Calculated properties

With HSE06 hybrid DFT, we obtain for gold(III) phosphate (C2/c) a volume per atom of 14.7 A^3/atom.
Calculations on KNa<sub>3</sub>F<sub>4</sub> (potassium sodium fluoride) (Pm-3m) with DFT (PBE) yield a shear modulus (VRH average) of 23.78 GPa, a Hill-averaged Young's modulus of 59.32 GPa, a maximum phonon frequency at Γ (simulation cell) of 344.1 cm^-1, a formation energy referenced to the Fm-3m phases of NaF and KF of 70.23 meV/atom, a Poisson's ratio (Voigt–Reuss–Hill average) of 0.247 and a longitudinal sound velocity v<sub>l</sub> (polycrystalline) of 5.304 km/s.